First-principles data

ScTaGa (space group P4/nmm) / LDA / cell volume V: 110.1 Å³ / number of atoms in the cell: 6